Simulation summary

La3Sc2S7 (No. 12) by DFT (r2SCAN) => average atomic basin volume of lanthanum from Bader analysis 20.8 Å³, average atomic basin volume of scandium from Bader analysis 10.8 Å³, average atomic basin volume of sulfur from Bader analysis 28.3 Å³